Calculated properties

At the r²SCAN+rVV10 level, PdCs2I2Cl2 [Pmm2] shows a volume of 41.8 Å³/atom.
According to DFT (r2SCAN), BaCePt2As2 [P-3m1] has an electrons per atom (filled shells, Ba 5p) of 6.0, a band centre from the Fermi level (filled shells, Ba 5p) of -13.42 eV, an electrons per atom (filled shells, Ce 5d) of 2.0 and a band centre from the Fermi level (filled shells, Ce 5d) of -3.01 eV.
At the r²SCAN+rVV10 level, Bi5Y4Ca [Immm] shows a states at the Fermi level of 0.24 per eV per atom.
At the DFT (r2SCAN) level, Zr3RhC [Cmcm] shows an interband ε2 (3 eV) of 12 and an interband ε2 (5 eV) of 9.9.